With r2SCAN+rVV10, we obtain for amorphous Ge5Se63S32 (remark: a learned potential made the glass) a phonon entropy at 300 K of 4.85 k_B per atom and a ZPE of 30.8 meV atom⁻¹.
With r2SCAN+rVV10, we obtain for amorphous Si81Y14Al5 oxynitride with 19% N (remark: a learned potential made the glass) a phonon entropy at 300 K of 1.68 k_B per atom and a ZPE of 99.9 meV atom⁻¹.
With r2SCAN+rVV10, we obtain for a-S0.32As0.3Te0.26Ge0.12 (remark: a learned potential made the glass) a phonon entropy at 300 K of 4.64 k_B per atom and a ZPE of 30.9 meV atom⁻¹.
With r2SCAN+rVV10, we obtain for a-SiNH (atomic ratio Si:N:H = 56:15:29, density 2.368 g/cm³) (remark: a learned potential made the glass) a phonon entropy at 300 K of 1.61 k_B per atom and a ZPE of 121 meV atom⁻¹.
Calculations on a-SiNH (atomic ratio Si:N:H = 36:29:35, density 2.274 g/cm³) with r2SCAN+rVV10 (remark: a learned potential made the glass) yield a phonon entropy at 300 K of 1.174 k_B per atom and a ZPE of 147 meV atom⁻¹.
Calculations on amorphous hafnium lutetium aluminum oxynitride (Hf0.5Lu0.38Al0.12O0.7N0.7) with r2SCAN+rVV10 (remark: a learned potential made the glass) yield a phonon entropy at 300 K of 2.60 k_B per atom and a ZPE of 66.0 meV atom⁻¹.
With r2SCAN, we obtain for Fe0.57Co0.3Ta0.13 metallic glass (remark: a learned potential made the glass; some cells are partly ordered) a phonon entropy at 300 K of 3.72 k_B per atom and a ZPE of 34.9 meV atom⁻¹.
With r2SCAN+rVV10, we obtain for a-Nb0.61Zr0.39O2.3 (remark: a learned potential made the glass) a phonon entropy at 300 K of 2.30 k_B per atom and a ZPE of 70.6 meV atom⁻¹.